First-principles data

At the WC level, La2TeS (P63/mmc) shows a unit cell volume of 231.1 Å³ and a number of formula units Z of 2.

According to DFT-LDA, ZrTiN2Cl2 (Pmm2) has a volume of the unit cell of 103.1 Å³, a number of formula units Z of 1 and a volume per atom of 17.18 Å³.

According to DFT-LDA, NaLiGe2Ta2O10 (C2) has a volume of the conventional unit cell of 383.0 Å³ and a number of formula units Z of 2.

According to DFT (PBEsol), AuSnAs (C2) has a unit cell volume (Z = 4) of 290.0 Å³.

At the r2SCAN+rVV10 level, K5As4 (C2/m) shows a conventional cell volume (18 atoms) of 565.7 Å³ and a volume per atom of 31.43 Å³.

According to r2SCAN+rVV10, W2Be10C7 (R3m) has a cell volume V (hexagonal axes, Z = 3) of 424.1 Å³.

At the DFT (PBE) level, HfZrCSi (P4/mmm) shows a unit-cell volume (Z = 1) of 64.72 Å³.

At the r2SCAN+rVV10 level, CsRbZrI6 (F-43m) shows a volume of the unit cell (36 atoms) of 1540 Å³.